Simulation summary

AgAlGeSe$_4$ in No. 82, carriers: electrons / HSE06 with spin-orbit coupling where it matters, at 300 K / density-of-states mass of the electrons in HSE06: 0.64 mₑ
SrGa12O19 in P63mc / HSE06 with spin-orbit coupling where it matters, at 300 K / density-of-states mass of the electrons in HSE06: 0.29 mₑ
Al$_2$Mg$_3$N$_4$ in No. 15 / HSE06 with spin-orbit coupling where it matters, at 300 K / density-of-states mass of the electrons in HSE06: 0.29 mₑ
P$_2$PtSi$_3$ in No. 1 / HSE06 with spin-orbit coupling where it matters, at 300 K / density-of-states mass of the electrons in HSE06: 0.37 mₑ